| Crystal | Space group | System | Method | Result |
|---|---|---|---|---|
| Sc6Al2N | Fm-3m | - | r2SCAN meta-GGA | unscreened plasma frequency 2.73 eV; Fermi velocity v_F (rms) 2.49 ×10⁵ m/s; product of electrical resistivity ρ and carrier mean free path λ 17.1 ×10⁻¹⁶ Ω m²; current spin polarization 3 % |
| Ni(H₂PO₄)₂·2H₂O | #14 | - | r²SCAN+U+rVV10 | elastic tensor component C44 41.6 GPa; elastic tensor component C55 28.9 GPa; elastic tensor component C66 31.1 GPa; elastic tensor component C15 -11.9 GPa; elastic tensor component C25 -7.5 GPa; elastic tensor component C35 -21.2 GPa |
| Cs₂NbBr₅Cl | #107 | - | r²SCAN+rVV10 | in-plane (ab) hole effective mass 17 m₀; m_h* (∥ c) 25 m₀ |
| In₃AlSb₄(101) surface | #121 | terminated by a half layer of In, with Sb beneath | r²SCAN+rVV10 | shift of the outer In atoms toward the vacuum, relative to the slab midplane -0.86 Å |
| NaGaCr₂O₈ | #12 | negative charge carriers (e⁻) | r²SCAN with spin–orbit coupling | S at carrier concentration 1e+18 cm⁻³ and T = 600 K -764 uV/K; S at carrier concentration 1e+19 cm⁻³ and T = 600 K -566 uV/K; S at carrier concentration 1e+20 cm⁻³ and T = 600 K -368 uV/K; S at carrier concentration 1e+21 cm⁻³ and T = 600 K -176 uV/K |
| Co₃O₂(TeO₃) | #2 | - | r²SCAN+U+rVV10 | magnetisation μ_0M 0.00 T; energy change from FM to the most stable non-FM ordering -44 meV per magnetic atom |
| Ba₂CoTaO₆ | #71 | - | r²SCAN+U | E_form -2.83 eV per atom |
| ScTiB₄ | #191 | 2 + 2 superlattice | r²SCAN+D3(BJ)-ATM | mean density of states in a window of roughly ±0.4 eV centred on E_F 0.214 states/eV per atom |